| Crystal | Space group | Case | Functional | Result |
|---|---|---|---|---|
| Rb2GeS3 | C2/m | S on Ge's site | r2SCAN+rVV10 with HSE06 band edges | (2+/1+) CTL above the VBM 0.07 eV; (2+/1+) CTL below the CBM 3.32 eV; (1+/0) CTL above the VBM 0.50 eV; (1+/0) CTL below the CBM 2.89 eV; (0/1-) CTL above the VBM 2.15 eV; (0/1-) CTL below the CBM 1.24 eV |
| Rb3Ce2ThSe6 | C2/m | - | r2SCAN+rVV10 | EFG tensor eigenvalue Vzz for Th 6.41 ×10²¹ V/m²; electric field gradient asymmetry η at the thorium nucleus 0.04; Th quadrupolar coupling constant CQ (absolute value) 482 MHz; position of the highest-frequency peak in the thorium NQR spectrum 145 MHz |